Simulation summary

compound	space group	case	method	remark	result
Ga2Al2N3P	R3m	neutral N vacancy (site 3 of 3), 32-atom cell	PBEsol	-	mean radial displacement of the defect's first coordination shell (positive outward) -0.139 Å; max. displacement of host atoms 0.779 Å
Sc₂Mn₃Al	R-3m	neutral v_Al center, 24-atom cell	r2SCAN	-	mean radial displacement of the defect's first coordination shell (positive outward) -0.010 Å; max. displacement of host atoms 0.082 Å
Nb4VC2N3	P3m1	neutral C vacancy (next to 3 Nb and 3 V), 40-atom cell	r2SCAN	-	mean radial displacement of the defect's first coordination shell (positive outward) 0.065 Å; max. displacement of host atoms 0.112 Å
MgZn₃SeTe₃	Pmm2	neutral Zn_Mg center, 32-atom cell	HSE06	-	mean radial displacement of the defect's first coordination shell (positive outward) -0.086 Å; max. displacement of host atoms 0.103 Å
ordered Ta₁.₅Nb₀.₅O₅	P1	neutral v_O center (site 8 of 10), 28-atom cell	HSE06	-	mean radial displacement of the defect's first coordination shell (positive outward) 0.004 Å; max. displacement of host atoms 0.117 Å
Sc₃RuPd₂	P4/mmm	neutral Sc_Ru center, 24-atom cell	r2SCAN	-	mean radial displacement of the defect's first coordination shell (positive outward) 0.129 Å; max. displacement of host atoms 0.130 Å
MgCoCrS4	Imma	neutral S vacancy (next to 2 Co, 1 Cr and 1 Mg), 28-atom cell	PBEsol	-	mean radial displacement of the defect's first coordination shell (positive outward) 0.023 Å; max. displacement of host atoms 0.122 Å
CaPt₄Ge₂	P4₂/mnm	neutral Pt_Ge center, 28-atom cell	r2SCAN	-	mean radial displacement of the defect's first coordination shell (positive outward) 0.117 Å; max. displacement of host atoms 0.202 Å
SrMgPd₅P₂	P4/mmm	neutral Mg_Sr center, 36-atom cell	r2SCAN	-	mean radial displacement of the defect's first coordination shell (positive outward) -0.052 Å; max. displacement of host atoms 0.092 Å
Au₄Ag₄Sn	I4/mmm	neutral v_Au center, 27-atom cell	r2SCAN	-	mean radial displacement of the defect's first coordination shell (positive outward) -0.044 Å; max. displacement of host atoms 0.097 Å
SnGe4Si	Cm	neutral Ge-on-Sn antisite (next to 2 Ge and 2 Si), 36-atom cell	PBEsol	-	mean radial displacement of the defect's first coordination shell (positive outward) -0.127 Å; max. displacement of host atoms 0.131 Å
Ca₂AgIn₈	P4/mmm	neutral v_Ca center, 33-atom cell	r2SCAN	-	mean radial displacement of the defect's first coordination shell (positive outward) -0.115 Å; max. displacement of host atoms 0.206 Å
VRh2Ga	P4/mmm	neutral Ga vacancy, 32-atom cell	r2SCAN	-	mean radial displacement of the defect's first coordination shell (positive outward) -0.023 Å; max. displacement of host atoms 0.124 Å
ScHfPtPd	F-43m	neutral v_Sc center, 32-atom cell	r2SCAN	-	mean radial displacement of the defect's first coordination shell (positive outward) 0.176 Å; max. displacement of host atoms 0.183 Å
In₄GaP₄As	I-4m2	neutral v_In center (next to 4 P), 30-atom cell	r2SCAN	-	mean radial displacement of the defect's first coordination shell (positive outward) -0.086 Å; max. displacement of host atoms 0.199 Å
ordered Sn₀.₁Ge₀.₂Si₀.₇	Imm2	neutral Si_Sn center, 50-atom cell	r2SCAN	-	mean radial displacement of the defect's first coordination shell (positive outward) -0.176 Å; max. displacement of host atoms 0.177 Å
Mn2Pd9Al	P4/mmm	neutral Pd vacancy (site 3 of 4), 48-atom cell	PBEsol	-	mean radial displacement of the defect's first coordination shell (positive outward) -0.044 Å; max. displacement of host atoms 0.062 Å
Y₈SbAs₃Te₄	R-3m	neutral Sb_Y center (next to 3 As and 3 Te), 32-atom cell	r2SCAN	-	mean radial displacement of the defect's first coordination shell (positive outward) 0.110 Å; max. displacement of host atoms 0.223 Å
Zn₄S₂SeTe	P-4m2	neutral v_S center, 32-atom cell	HSE06	-	mean radial displacement of the defect's first coordination shell (positive outward) 0.031 Å; max. displacement of host atoms 0.767 Å
LaZn₃N₃	P6₃/mmc	neutral v_N center (3-fold site), 42-atom cell	r2SCAN	-	mean radial displacement of the defect's first coordination shell (positive outward) 0.244 Å; max. displacement of host atoms 0.407 Å
Sr₄MoAlO₈	Cmmm	neutral v_O center (next to 1 Al), 28-atom cell	r2SCAN	doubtful: the result may have an error that comes from the set-up or the analysis	mean radial displacement of the defect's first coordination shell (positive outward) 0.301 Å
TaNb4C5	R-3m	neutral Nb vacancy (site 2 of 2), 40-atom cell	r2SCAN	-	mean radial displacement of the defect's first coordination shell (positive outward) 0.044 Å; max. displacement of host atoms 0.099 Å
PtNiCu₂	I4/mmm	neutral Ni_Cu center, 32-atom cell	PBEsol	-	mean radial displacement of the defect's first coordination shell (positive outward) -0.010 Å; max. displacement of host atoms 0.020 Å
MgCd₆Se₃Te₄	R3m	neutral v_Te center (site 2 of 4), 42-atom cell	HSE06	-	mean radial displacement of the defect's first coordination shell (positive outward) -0.194 Å; max. displacement of host atoms 1.206 Å
Hf5Ti3C8	P1	neutral C vacancy (site 7 of 8), 48-atom cell	r2SCAN	-	mean radial displacement of the defect's first coordination shell (positive outward) 0.126 Å; max. displacement of host atoms 0.163 Å